| Crystal | Space group | System | Method | Remark | Result |
|---|---|---|---|---|---|
| ZnAgTi | P-6m2 | at the lattice parameters of HfAgZn | SevenNet-0 (machine-learned potential) | - | lowest q = 0 optical phonon frequency ν_opt (minus sign if imaginary) 39.98 cm⁻¹ |
| Ir2SbAsTe2 | Pm | - | mBEEF | - | cell volume per atom 21.2 Å³ per atom |
| Ga2Sr3O6 | I4/mmm | La substitutional on Sr (LaSr), 2a site, fractional coordinates 0, 0, 0, growth limit where the defect forms most readily | r²SCAN with HSE06 band edges | - | energy of formation for net charge +1 with the electron chemical potential at the VBM -2.62 eV; energy of formation for net charge 0 with the electron chemical potential at the VBM 0.21 eV |
| Sr2CuAgP2 | P-6m2 | - | DFT-r2SCAN | - | n-type DOS effective mass 2.8 m_0; 300 K effective density of conduction-band states NC 1.2e+20 cm⁻³; ΔE to next CB 0.12 eV; effective mass (holes) 0.22 m_0; hole density-of-states effective mass 0.46 m_0; Nv at 300 K 7.9e+18 cm⁻³ |
| Pd2CuSn | I4/mmm | -1.5% biaxial strain in the (010) plane | DFT-r2SCAN | - | lowest q = 0 optical phonon frequency ν_opt (minus sign if imaginary) 94.89 cm⁻¹ |
| MnCaGe | P4/nmm | - | DFT-r2SCAN | - | minimum Mn–Ge interatomic distance 2.63 Å; minimum Ca–Ge interatomic distance 3.11 Å |
| GaBaGeF | P4/nmm | - | DFT-HSE06 | doubtful: it includes the strain energy of another functional's geometry | ΔHf -1.77 eV per atom |
| PtCa5Si2 | I4/mcm | - | DFT-PBEsol | - | ΔHf -0.54 eV per atom |